Simulation summary

| Compound | Symmetry | Functional | Unit cell volume (20 atoms) [Å³] |
|---|---|---|---|
| MnBO3 | C2/c | r²SCAN | 181.2 |